Calculated properties

Al$_4$InYN$_6$ in #8, Sc at the Al position (Sc$_{\mathrm{Al}}$) (site 1 of 2), 1/12 substitution by HSE06 → substitution energy 0.01 eV
RbNbS3 in Cm, As substituting for S (site 3 of 4), 1 in 18 by PET-OMat-S (machine-learned potential) → substitution energy 1.55 eV
MgTaIrZn in F-43m, Ru substituting for Ir, 1 in 8 by r2SCAN+SOC → substitution energy 0.97 eV
Zn$_2$Hg$_3$Te$_5$ in #8, Bi at the Te position (Bi$_{\mathrm{Te}}$) (site 4 of 5), 1/15 substitution by SOGGA (remark: doubtful: it includes the strain energy of another functional's geometry) → substitution energy 1.37 eV
MgZnGa6 in P4/mmm, Si substituting for Ga (next to 8 Ga, 2 Mg and 2 Zn), 1 in 24 by r2SCAN → substitution energy 0.71 eV
B2 RuV, Fe at the vanadium position (Fe$_{\mathrm{V}}$), 1/16 substitution by r2SCAN (remark: doubtful: the cells may be in different spin or electronic states, so their differences needn't come from the stated change) → substitution energy -0.63 eV
A15 Nb$_3$Si in #223, Pt at the Nb position (Pt$_{\mathrm{Nb}}$), 1/24 substitution by r2SCAN+rVV10 → substitution energy -1.28 eV
SnLaMg in #194, Ag at the Mg position (Ag$_{\mathrm{Mg}}$), 1/12 substitution by HSE06 (remark: doubtful: it includes the strain energy of another functional's geometry) → substitution energy -0.11 eV
Zr$_2$Hf$_6$CN$_7$ in #47, O at the N position (O$_{\mathrm{N}}$) (site 5 of 5), 1/14 substitution by SevenNet-l3i5 (machine-learned potential) → substitution energy -1.14 eV
Ir$_3$Fe in #221, Rh at the Ir position (Rh$_{\mathrm{Ir}}$), 1/24 substitution by PBEsol (remark: doubtful) → substitution energy -0.95 eV
Cu$_3$PSe$_4$ in #31, Mn at the Cu position (Mn$_{\mathrm{Cu}}$) (site 2 of 2), 1/12 substitution by r2SCAN+rVV10 (remark: doubtful: it includes the strain energy of another functional's geometry) → substitution energy -0.28 eV
YB$_4$ in #127, Sc at the Y position (Sc$_{\mathrm{Y}}$), 1/8 substitution by r2SCAN → substitution energy 0.73 eV